Compound	Space group	Functional	Result
Y4Hf3SnO14	R-3m, No. 166	GGA-PBEsol	unit cell volume (hexagonal axes, 66 atoms) 843.3 Å³
SrCuP	F-43m, No. 216	r²SCAN	unit cell volume (Z = 4) 280.1 Å³
cubic PbHfO3	Pm-3m	GGA-PBEsol	unit cell volume (5 atoms) 70.17 Å³
MoSn4	I-42m, No. 121	GGA-PBEsol	unit cell volume (10 atoms) 234.5 Å³
LiCdInBr4	P2_1/m, No. 11	r2SCAN+rVV10	unit cell volume 404.2 Å³; number of formula units Z 2; volume per atom 28.87 Å³
VAsO5	P-1, No. 2	PBE+D3(BJ)	unit cell volume 208.9 Å³; number of formula units Z 2; volume per atom 14.92 Å³
TiNb2	I4/mmm	r²SCAN	unit cell volume (6 atoms) 106.1 Å³
MgHgZnTe3	P2, No. 3	r²SCAN	unit cell volume 175.1 Å³; number of atoms in the cell 6; volume per atom 29.19 Å³
Tl2MgO2	P-3m1, No. 164	r2SCAN+rVV10	unit cell volume 82.35 Å³; number of atoms in the cell 5
MnSn2	I4/mcm, No. 140	PET-OMat-S (machine-learned potential)	unit cell volume 232.2 Å³; number of atoms in the cell 12
Sc8Pt3B6	Cmmm	r²SCAN	unit cell volume (34 atoms) 484.8 Å³
GaAl5N6	P31m, No. 157	GGA-PBE	unit cell volume 129.8 Å³; number of formula units Z 1; volume per atom 10.82 Å³
PbSi2O6	P-31m, No. 162	r2SCAN+rVV10	unit cell volume 86.76 Å³; number of formula units Z 1
Hg3Zn3Se3STe2	Cm, No. 8	Stillinger-Weber (force field)	unit cell volume (Z = 2) 640.7 Å³; volume per atom 26.69 Å³
Cd2HgSe2Te	Cm, No. 8	r²SCAN	unit cell volume 372.8 Å³; number of formula units Z 2; volume per atom 31.06 Å³
In3AlP3Sb	Cm, No. 8	HSE	unit cell volume 420.5 Å³; number of formula units Z 2
K2LiAgSe2	P-4m2, No. 115	GGA-PBEsol	unit cell volume 147.9 Å³; number of atoms in the cell 6
W	Im-3m	PET-OMAD-S (machine-learned potential)	unit cell volume (2 atoms) 31.41 Å³
GeSi3O8	Fmm2	GGA-PBEsol	unit cell volume (48 atoms) 888.3 Å³
cubic double perovskite Sr2AlSbO6	-	r²SCAN	unit cell volume (40 atoms) 469.2 Å³
Rb2AuF	R-3m, No. 166	GGA-PBEsol	unit cell volume (hexagonal axes) 351.8 Å³; number of atoms in the cell 12; volume per atom 29.31 Å³
CuAl2-type In2Cu	-	HSE	unit cell volume (Z = 4) 239.6 Å³
AgCrMn3O8	C2/m, No. 12	GGA-PBEsol	unit cell volume (26 atoms) 316.2 Å³
Sr3NiIrO6	R-3c, No. 167	r²SCAN	unit cell volume (hexagonal axes) 887.7 Å³; number of atoms in the cell 66
Sn3GeSe8	P-3m1, No. 164	DFT-LDA	unit cell volume 287.3 Å³; number of formula units Z 1
KInAs4	Fdd2, No. 43	r²SCAN	unit cell volume 1293 Å³; number of atoms in the cell 48
ScCoGa5	P4/mmm, No. 123	HSE	unit cell volume (7 atoms) 110.7 Å³
B2NP	Pmn2_1, No. 31	GGA-PBEsol	unit cell volume 68.40 Å³; number of formula units Z 2
Zn2SeTe	P3m1, No. 156	MACE-MPA-0 (machine-learned potential)	unit cell volume 106.8 Å³; number of atoms in the cell 4
Au6InSb	I4/mmm, No. 139	GGA-PBEsol	unit cell volume 298.7 Å³; number of atoms in the cell 16
YRh2B2	Fddd, No. 70	r²SCAN	unit cell volume (40 atoms) 570.0 Å³; volume per atom 14.25 Å³
RuSeTe	P2_1/c, No. 14	HSE	unit cell volume 243.4 Å³; number of atoms in the cell 12